Li2MgCdBiSb (Pmm2, no. 25)
functional: PET-MAD-S 1.6 (machine-learned potential)
unit cell volume: 152.7 Å³
number of atoms in the cell: 6

CoNi4Pt (Imma, no. 74)
functional: r2SCAN
unit cell volume (Z = 4): 275.8 Å³

LuAcSi (I4/mmm, no. 139)
functional: r2SCAN+rVV10
unit cell volume: 345.6 Å³
number of formula units Z: 4

Sc6Al2CN (Fm-3m, no. 225)
functional: PET-OMAD-S (machine-learned potential)
unit cell volume: 691.7 Å³
number of atoms in the cell: 40
volume per atom: 17.29 Å³

K4Sr28Sn11Bi28 (P-4, no. 81)
functional: r2SCAN+rVV10
unit cell volume (Z = 1): 2738 Å³
volume per atom: 38.56 Å³

MoSTe (F-43m, no. 216)
functional: PET-OMat-S (machine-learned potential)
unit cell volume (Z = 16): 1088 Å³
volume per atom: 22.67 Å³

Co2ZrGe2 (Fmmm)
functional: HISS+SOC
unit cell volume (Z = 4): 280.1 Å³

In3Ga2P5 (I-4m2, no. 119)
functional: PET-OMAD-S (machine-learned potential)
unit cell volume (20 atoms): 464.1 Å³

SrAu2O2 (I41/amd, no. 141)
functional: PBEsol
unit cell volume (20 atoms): 340.8 Å³

MgCd2Zn2S5 (Cm, no. 8)
functional: HSE06
unit cell volume: 451.4 Å³
number of formula units Z: 2

EuIn2Pb (P4/mmm, no. 123)
functional: r2SCAN
unit cell volume (4 atoms): 109.6 Å³
volume per atom: 27.41 Å³

Sn (I4/mmm, no. 139)
functional: PBEsol
unit cell volume (8 atoms): 294.5 Å³
volume per atom: 36.81 Å³

LaCuF4 (P4/mmm, no. 123)
functional: PET-MAD-S 1.6 (machine-learned potential)
unit cell volume: 85.98 Å³
number of formula units Z: 1

RbCl2F (P4/mmm, no. 123)
functional: BEEF-vdW
unit cell volume: 117.0 Å³
number of atoms in the cell: 4

Lu5CSe4 (I4/m, no. 87)
functional: HSE06
unit cell volume: 419.9 Å³
number of formula units Z: 2
volume per atom: 20.99 Å³

Ag3CuO4 (C2/c, no. 15)
functional: r2SCAN+U
unit cell volume (Z = 4): 400.0 Å³

Hf3AlC (Cmcm, no. 63)
functional: r2SCAN
unit cell volume (20 atoms): 345.8 Å³
volume per atom: 17.29 Å³

MnZr2O6 (C2/m, no. 12)
functional: r2SCAN+U
unit cell volume: 193.3 Å³
number of formula units Z: 2
volume per atom: 10.74 Å³

Sc3UCo6Ge2 (P3m1, no. 156)
functional: r2SCAN+SOC
unit cell volume (Z = 1): 167.0 Å³
volume per atom: 13.91 Å³

W3Rh (Pm-3n, no. 223)
functional: TM
unit cell volume (8 atoms): 123.5 Å³

NbCo2Sb (Fm-3m, no. 225)
functional: SCAN
unit cell volume: 235.6 Å³
number of atoms in the cell: 16
volume per atom: 14.73 Å³

Nb6Mo5Mn (Immm, no. 71)
functional: SevenNet-l3i5 (machine-learned potential)
unit cell volume: 400.4 Å³
number of atoms in the cell: 24
volume per atom: 16.68 Å³

NbNi3 (Pmmn)
functional: PET-OMat-S (machine-learned potential)
unit cell volume: 98.88 Å³
number of atoms in the cell: 8

Pt2Mo-type VNi2 (Immm, no. 71)
functional: HISS
unit cell volume (Z = 2): 65.01 Å³

Co3Ni (Imm2, no. 44)
functional: r2SCAN
unit cell volume (8 atoms): 85.04 Å³

Y3ZnPO3F2 (R-3m)
functional: r2SCAN
unit cell volume (hexagonal axes, Z = 12): 1729 Å³

DyBiThO2 (P4/nmm, no. 129)
functional: r2SCAN
unit cell volume (Z = 2): 204.9 Å³

Ge8SiC (Imm2, no. 44)
functional: PBE
unit cell volume: 417.8 Å³
number of formula units Z: 2
volume per atom: 20.89 Å³

TiS (P-6m2)
functional: PBE
unit cell volume: 29.80 Å³
number of atoms in the cell: 2

MgSc2Hf (P4/mmm, no. 123)
functional: rVV10
unit cell volume: 92.80 Å³
number of atoms in the cell: 4

Nb2Cu (Fmmm, no. 69)
functional: SevenNet-0 (machine-learned potential)
unit cell volume: 196.0 Å³
number of formula units Z: 4

Mn2FeGe (F-43m, no. 216)
functional: r2SCAN
unit cell volume: 206.1 Å³
number of formula units Z: 4